With r²SCAN+rVV10 with HSE06 band edges, we obtain for a Sb-on-Ge substitution in La₃CuGeSe₇ in P6₃, hexagonal a PL FWHM (300 K, hole capture, initial charge 0) of 0.30 eV.

Calculations on Rb₂SiSe₂S in C2/m, monoclinic with r²SCAN+rVV10 shifted to the HSE06 gap yield a refractive index along the b axis at 589 nm of 1.92, a refractive index n for 589 nm light polarised at 60° to the c axis of 2.06 and a principal refractive index at 589 nm (25° from a) of 2.10.

With r2SCAN meta-GGA, we obtain for manganese aluminum germanide in Pnma, orthorhombic a ratio of bulk modulus to shear modulus of 1.00, a longitudinal sound velocity of 5.28 km/s, a transverse speed of sound of 3.46 km/s, an average sound velocity of 3.79 km/s, a Θ_D of 463 K and an amorphous limit of the lattice thermal conductivity of 1.1 W/mK.

Calculations on CaMnSi in P4/nmm, tetragonal with r2SCAN meta-GGA yield a shortest Mn–Si bond length of 2.57 Å and a shortest Ca–Si bond length of 3.09 Å.

Calculations on Tl3Cr2PuS6 in C2/m with r2SCAN meta-GGA yield a mean atomic volume of 22.7 Å³ per atom.

Calculations on electrons in Ag2MgInF7 in Imma with r²SCAN + spin-orbit coupling yield a thermopower S with 1e+18 carriers/cm³ at 300 K of -410 μV/K, a thermopower S with 1e+19 carriers/cm³ at 300 K of -218 μV/K and a thermopower S with 1e+20 carriers/cm³ at 300 K of -71 μV/K.

Calculations on chalcopyrite silver thiogallate in I4̄2d, tetragonal with r2SCAN meta-GGA yield a lattice thermal conductivity along the most conductive direction at 300 K (BTE, r2SCAN) of 1.07 W/mK.

Calculations on MoPd3 in I4/mmm with DFT (PBEsol) yield an incompressibility of 244 GPa.

With r2SCAN meta-GGA, we obtain for Ca₄N₂ClI in P6̄m2, hexagonal ([112̄0] axis strained by -3%, remaining dimensions unchanged) (remark: without LO-TO splitting) a maximum zone-center phonon frequency (no LO-TO splitting) of 513 cm-1.

Calculations on Sr4P2O in Cmce with r²SCAN+rVV10 yield an electric field gradient V_zz at P of -2.52 ×10²¹ V/m², a phosphorus electric field gradient (EFG) asymmetry parameter of 0.07, an electric field gradient V_zz at O of 4.53 ×10²¹ V/m², an oxygen electric field gradient (EFG) asymmetry parameter of 0.03, a size of the O NMR quadrupolar coupling C_Q of 2.80 MHz and an O NQR frequency ν_NQR (highest line) of 0.840 MHz.

With HSE06 hybrid DFT, we obtain for SrZrPd2Sb2 in P-3m1 a computed E_g (with SOC) of 0.00 eV.

With r²SCAN+U+rVV10, we obtain for Cs₂CrVBr₆ in C2/m, monoclinic a ΔH_f of -1.53 eV atom⁻¹.